DFT results

Crystal, Space group, Theory, Mean O–neighbor distance (6 nearest neighbors) [angstrom], Mean N–neighbor distance (6 nearest neighbors) [angstrom]
Gd2La2O3N, #6, PBEsol, 2.506, 2.477